Computed values

Crystal	Symmetry	Case	Functional	Result
Li$_6$SbO$_5$I	F$\bar{4}$3m, cubic	-	PBEsol	lowest optical-branch frequency at the BZ center (negative for an imaginary mode) 81.70 cm⁻¹; mean high-frequency relative permittivity 3.652; long-wavelength index of refraction (isotropic average) 1.911; double refraction (n$_e$ − n$_o$) 0.000
Y2In2S	R-3m	+2% biaxial strain in the (0001) plane	PET-MAD-S 1.6 (machine-learned potential)	lowest optical-branch frequency at the BZ center (negative for an imaginary mode) 37.22 cm⁻¹
YRhPd$_2$B	P4/mmm, tetragonal	-	r2SCAN	perceptual lightness L* 78; CIELAB red-green coordinate a* -4; b* (CIELAB color) 2; CIELAB chroma 4
Mn11Ta4O21	P-3c1	-	r2SCAN+U	nearest-neighbour Ta–O distance 1.90 Å; nearest-neighbour Mn–O distance 2.06 Å